Computed values

Calculations on TiReS₄ (R3m) with PBEsol+DMFT yield an electronic specific heat coefficient of 12.780 mJ/(mol K²).

Calculations on CoPd$_{3}$ (Pmmn) (constrained to the CoNi$_{3}$ lattice) with PBEsol+DMFT yield an electronic specific heat coefficient of 53.16 mJ/(mol K²).

Calculations on PdPtTa$_{2}$ (Amm2) (constrained to the Zr$_{2}$PtPd lattice) with PBEsol+DMFT yield an electronic specific heat coefficient of 12.664 mJ/(mol K²).

With PBEsol+DMFT, we obtain for the (101) face of Cu$_{2}$Se$_{4}$Si (I-42m) (d$_{slab}$ = 14.2 Å) an electronic specific heat coefficient of 11.116 mJ/(mol K²).

Calculations on Co$_{3}$Cu$_{8}$ (C2/m) with PBEsol+DMFT yield an electronic specific heat coefficient of 95.37 mJ/(mol K²).

With PBEsol+DMFT, we obtain for Y5ScPt3Pd3 (Imm2) an electronic specific heat coefficient of 17.27 mJ/(mol K²).

Calculations on Co$_{2}$NiPd (P3m1) with PBEsol+DMFT yield an electronic specific heat coefficient of 60.92 mJ/(mol K²).

Calculations on WVO4 (I41md) with PBEsol+DMFT yield an electronic specific heat coefficient of 9.996 mJ/(mol K²).